DFT results

When Ga₂Cu₂YLa₂ in No. 166 is calculated with DFT-r2SCAN, the reflectance at 450 nm is 52 %, the reflectance at 550 nm is 62 %, the reflectance at 633 nm is 64 % and the reflectance at 650 nm is 64 %.
We ran DFT-PBEsol on AgCo₃Ti₈ in No. 123 and found that its E_f is -0.3 eV/atom.
We ran r2SCAN with HSE06 band edges on F on O's site in In2TiO5 in Pnma (site 4c at 0.37 0.25 0.15) and found that its (+/0) CTL above the VBM is 3.68 eV and its (+/0) CTL below the CBM is 0.01 eV.
When Fe(110) on Ti-ended TiB2(0001) (aluminium diboride structure) is calculated with r2SCAN+rVV10, the work of interfacial separation per unit area is 4.69 J/m², the Wad (capped at 2γ_metal) is 4.69 J/m², the contact angle is 49 deg and the interfacial spacing d is 2.24 angstrom.